Computed values

Cs4HfZrBr12 (R-3m, #166) by PET-OMat-S+D3(BJ) (machine-learned potential) => volume of the unit cell (hexagonal axes, 54 atoms) 1934 Å³, volume per atom 35.81 Å³
Pb3Se2Te (C2/c, #15) by PBEsol => unit-cell volume 721.4 Å³, number of atoms in the cell 24
calcite-type gallium orthoborate (R-3c, #167) by PBEsol => unit-cell volume (hexagonal axes) 258.6 Å³, number of atoms in the cell 30, volume per atom 8.619 Å³
Sr2NiPd3Sb4 (P-4m2) by r²SCAN => cell volume (Z = 1) 229.2 Å³
HoFe3Cu2 (P6/mmm, #191) by PET-OMat-S (machine-learned potential) => cell volume (6 atoms) 86.70 Å³
Ca2FeAuN (P4/mmm) by r²SCAN => unit-cell volume 92.15 Å³, number of formula units Z 1, volume per atom 18.43 Å³
LuV2O6 (P-1) by r2SCAN+U => unit cell volume (18 atoms) 210.4 Å³
Li2Mn2GaTe5 (P1, #1) by r²SCAN => unit cell volume (10 atoms) 305.1 Å³
KXeTeF7 (Cmcm, #63) by r²SCAN => cell volume V (40 atoms) 858.8 Å³, volume per atom 21.47 Å³
AlCu (P63/mmc) by PBEsol => cell volume V (4 atoms) 59.92 Å³
NaTlFe2S4 (C2, #5) by PBEsol => unit-cell volume (Z = 2) 336.1 Å³, volume per atom 21.00 Å³
MgLa6Al (P4/mmm, #123) by r2SCAN+D3(BJ)-ATM => cell volume (8 atoms) 253.7 Å³, volume per atom 31.71 Å³
CuIn2GeO6 (P-6m2, #187) by LDA => cell volume 113.8 Å³, number of atoms in the cell 10
MgCu2WN4 (I-42m, #121) by PET-MAD-S 1.6 (machine-learned potential) => unit cell volume 188.9 Å³, number of atoms in the cell 16
SnMgO2 (P4mm, #99) by PET-OMAD-S+D3(BJ) (machine-learned potential) => cell volume V 63.12 Å³, number of atoms in the cell 4, volume per atom 15.78 Å³
Ni2CuAs3 (P6_3/mcm, #193) by PBEsol => cell volume (12 atoms) 173.0 Å³, volume per atom 14.42 Å³
CoPd (Pm-3m, #221) by MACE-MPA-0 (machine-learned potential) => cell volume 27.37 Å³, number of formula units Z 1
BaTiAs2 (I-4m2, #119) by r²SCAN => conventional cell volume (Z = 2) 222.1 Å³, volume per atom 27.76 Å³
Sc5Pb4 (C2/m, #12) by HSE06 => unit-cell volume 436.5 Å³, number of atoms in the cell 18
Ag2SbAsSe4 (Imma, #74) by PBEsol => unit-cell volume 695.1 Å³, number of formula units Z 4
MnPtNi6 (P4/mmm) by SevenNet-l3i5 (machine-learned potential) => cell volume 91.82 Å³, number of formula units Z 1
AgInGa (Ima2, #46) by LDA => cell volume V (Z = 4) 231.1 Å³
Pt2Cu2InAl (P-6m2, #187) by PBE => unit cell volume (6 atoms) 90.03 Å³
Ba3V2S8 (R-3m, #166) by PBE => unit cell volume (hexagonal axes) 1208 Å³, number of formula units Z 3, volume per atom 30.98 Å³
V5Ru2Pt3 (P2/m, #10) by r²SCAN => cell volume V 559.2 Å³, number of formula units Z 4
KSr2O6I (R-3) by PBEsol => unit cell volume (hexagonal axes, Z = 3) 460.9 Å³
Hf2TiC3 (Immm, #71) by SevenNet-0 (machine-learned potential) => unit-cell volume (Z = 2) 142.3 Å³
Ta7Mo (C2/m, #12) by r²SCAN => unit cell volume 284.2 Å³, number of atoms in the cell 16
TiNbRu4Al2 (P4/mmm, #123) by PET-OMAD-S (machine-learned potential) => volume of the unit cell (8 atoms) 111.9 Å³
Mn2Fe3PdNi4 (P4mm, #99) by SevenNet-0 (machine-learned potential) => cell volume (Z = 1) 120.0 Å³
Hg2ZnTe3 (P-3m1) by r²SCAN => unit cell volume (Z = 1) 159.9 Å³
SrCaPb (Pnma, #62) by HSE06 => unit cell volume (Z = 4) 431.6 Å³